Calculated properties

r2SCAN+rVV10 run on Ag2MgSbSe4 [I-4, No. 82] finished: formation enthalpy = -0.39 eV/atom
r²SCAN run on Sc3FeRh4 [P4/mmm, No. 123] finished: rigidity modulus = 68.2 GPa, Young's modulus = 179 GPa, Poisson's ratio = 0.31, D_calc = 7.94 g/cm^3, bulk modulus of elasticity = 159 GPa, elastic anisotropy (universal index) = 0.01
PET-MAD-S 1.6 (machine-learned potential) run on AuTe2S [Cm] finished: formation enthalpy = 0.01 eV/atom
r2SCAN+rVV10 run on ordered CaTe0.75S0.25 [P2/c, No. 13] (remark: without LO-TO splitting) finished: ω_max(Γ) = 244 cm^-1
PBE0 run on monoclinic ZrO2, Mg–Mg complex (Mg_Zr–Mg_Zr) finished: (2-/4-) CTL above the VBM = 2.33 eV
r2SCAN+rVV10 run on SrTiO3(100)/AuBr(001) stack finished: work of separation (WoS) = 0.325 J/m^2, minimum distance across the interface d_min = 3.06 Å, interface dipole = -0.683 eV
r²SCAN run on Li4FeH6 [Im-3m, No. 229] finished: Fe 3d electron count per atom (filled states) = 7.3, occupied Fe 3d band centre relative to the VBM = -0.60 eV, H 1s electron count per atom (filled states) = 1.4, occupied H 1s band centre relative to the VBM = -3.54 eV
r²SCAN run on Ta–Y metallic glass (50 at.% Ta and 50 at.% Y) (remark: a learned potential made the glass; this method failed its lab check) finished: sum of electronic and vibrational thermal conductivities at room temperature = 4.20 W/m-K, ke (T = 300 K) = 3.80 W/m-K, κL(300 K) = 0.40 W/m-K
r²SCAN run on Mg6In2Al [P-62m, No. 189] finished: rigidity modulus = 20.7 GPa, Young's modulus = 54.3 GPa, Poisson's ratio = 0.31, D_calc = 3.40 g/cm^3, bulk modulus of elasticity = 47.4 GPa, elastic anisotropy (universal index) = 0.14
r²SCAN run on Ag3SbO4 [P4122, No. 91] finished: average electronic permittivity εel = 6.06
r2SCAN with HSE06 band edges run on cubic ZnS, In incorporated on the Zn sublattice (In_Zn), at the defect's most favorable μ limit (remark: further charges may be stable) finished: E_f(q = +1, EF = E_VBM) = -1.50 eV, E_f(q = -1, EF = E_VBM) = 4.85 eV
r²SCAN run on ZnIn [P21/m] finished: calculated VBM–CBM gap = 0.00 eV